Computed values

According to r²SCAN, Sc3Zr4N8 in C2/m has an incompressibility of 212 GPa.